Simulation summary

Task: estimate the r²SCAN + SOC result for p-type transport in rhombohedral ordered HgTe₀.₈S₀.₂ (space group No. 160) (remark: The undoped crystal's own electrons and holes change the coefficient by 10 μV/K or more up to 10¹⁹ per cm³ at 300 K, up to 10²⁰ at 600 K and up to 10²⁰ at 900 K, and the second set's often at heavier doping and lower temperature too. Those values, of which some even have their sign reversed, hang on the gap, and on giving electrons and holes the same relaxation time. r2SCAN usually makes a gap too narrow).
Answer: Seebeck coefficient (1e+19 cm⁻³ doping, 600 K) 34 uV/K, Seebeck coefficient (1e+20 cm⁻³ doping, 600 K) 127 uV/K and Seebeck coefficient (1e+21 cm⁻³ doping, 600 K) 51 uV/K

Task: estimate the r²SCAN + SOC result for conduction electrons in monoclinic Au₂SbS₂ (space group No. 12) (remark: The undoped crystal's own electrons and holes change the coefficient by 10 μV/K or more up to 10¹⁹ per cm³ at 900 K, and the second set's often at heavier doping and lower temperature too. Those values hang on the gap, and on giving electrons and holes the same relaxation time. r2SCAN usually makes a gap too narrow. HSE06 gives these bands a gap of 1.18 eV).
Answer: Seebeck coefficient (1e+18 cm⁻³ doping, 600 K) -542 uV/K, Seebeck coefficient (1e+19 cm⁻³ doping, 600 K) -348 uV/K and Seebeck coefficient (1e+20 cm⁻³ doping, 600 K) -153 uV/K

Q: What does HSE06 + SOC give for holes in ScSnSe3 (space group Cmc21)?
A: The Seebeck coefficient (1e+18 cm⁻³ doping, 600 K) is 3 uV/K, the Seebeck coefficient (1e+19 cm⁻³ doping, 600 K) is 3 uV/K, the Seebeck coefficient (1e+20 cm⁻³ doping, 600 K) is 3 uV/K and the Seebeck coefficient (1e+21 cm⁻³ doping, 600 K) is -2 uV/K.

Task: estimate the HSE06 + SOC result for p-type transport in orthorhombic MoP₂ (space group No. 36).
Answer: Seebeck coefficient (1e+18 cm⁻³ doping, 600 K) 1 uV/K, Seebeck coefficient (1e+19 cm⁻³ doping, 600 K) 1 uV/K, Seebeck coefficient (1e+20 cm⁻³ doping, 600 K) 3 uV/K and Seebeck coefficient (1e+21 cm⁻³ doping, 600 K) 10 uV/K

Q: What does HSE06 + SOC give for conduction electrons in tetragonal GeS (space group No. 129)?
A: The Seebeck coefficient (1e+18 cm⁻³ doping, 600 K) is -625 uV/K, the Seebeck coefficient (1e+19 cm⁻³ doping, 600 K) is -430 uV/K, the Seebeck coefficient (1e+20 cm⁻³ doping, 600 K) is -256 uV/K and the Seebeck coefficient (1e+21 cm⁻³ doping, 600 K) is -125 uV/K.

Q: What does r²SCAN + SOC give for p-type transport in alpha-WSi₂ (remark: The undoped crystal's own electrons and holes change the coefficient by 10 μV/K or more up to 10²⁰ per cm³ at 300 K, up to 10²¹ at 600 K and up to 10²¹ at 900 K, and the second set's often at heavier doping and lower temperature too. Those values, of which some even have their sign reversed, hang on the overlap, and on giving electrons and holes the same relaxation time. HSE06 gives these bands no gap)?
A: The Seebeck coefficient (1e+18 cm⁻³ doping, 600 K) is -1 uV/K, the Seebeck coefficient (1e+19 cm⁻³ doping, 600 K) is -1 uV/K, the Seebeck coefficient (1e+20 cm⁻³ doping, 600 K) is -1 uV/K and the Seebeck coefficient (1e+21 cm⁻³ doping, 600 K) is 6 uV/K.

Q: What does r²SCAN + SOC give for conduction electrons in monoclinic Na₃SbO₄ (space group No. 13)?
A: The Seebeck coefficient (1e+18 cm⁻³ doping, 600 K) is -468 uV/K, the Seebeck coefficient (1e+19 cm⁻³ doping, 600 K) is -274 uV/K and the Seebeck coefficient (1e+20 cm⁻³ doping, 600 K) is -107 uV/K.

Task: estimate the HSE06 + SOC result for p-type transport in cubic PbS (space group No. 221).
Answer: Seebeck coefficient (1e+18 cm⁻³ doping, 600 K) 71 uV/K, Seebeck coefficient (1e+19 cm⁻³ doping, 600 K) 72 uV/K, Seebeck coefficient (1e+20 cm⁻³ doping, 600 K) 73 uV/K and Seebeck coefficient (1e+21 cm⁻³ doping, 600 K) 76 uV/K